Computed values

Cu1 O4 V1 in Imma, (001)-oriented surface, terminated by 2 O, with V beneath by r²SCAN+rVV10 => tensile surface stress averaged over directions 0.1 N/m
As1 Pd1 Se1 in P213, (100)-oriented surface, AsSe-terminated, with Pd beneath by r2SCAN meta-GGA => tensile surface stress averaged over directions 2.1 N/m
As1 Pd1 Sr1 in P63/mmc, (10-10)-oriented surface, terminated by As (out of PdAs), with Pd (out of PdAs) and 2 Sr beneath by r2SCAN meta-GGA => tensile surface stress averaged over directions 0.1 N/m
Ge1 Hg1 Se1 in P21/m, (101)-oriented surface, Hg-terminated, with Ge and Se beneath by r²SCAN+rVV10 => tensile surface stress averaged over directions 0.5 N/m
monoclinic Sc2O3, (20-1)-oriented surface, O-terminated, with O and 2 Sc beneath by r2SCAN meta-GGA => tensile surface stress averaged over directions 3.8 N/m
Cr3 Pt1 in Pm-3n, (100)-oriented surface, terminated by a half layer of Cr, with Cr2Pt beneath by r2SCAN meta-GGA => tensile surface stress averaged over directions -0.4 N/m
Mg4ZrAg in P4/mmm, (100) surface, ending in half a plane of Mg2Ag over Mg2Zr by r2SCAN meta-GGA => tensile surface stress averaged over directions 1.1 N/m
HfSe in P-6m2, (0001) surface, ending in half a plane of Se over Hf by r2SCAN meta-GGA => tensile surface stress averaged over directions 2.6 N/m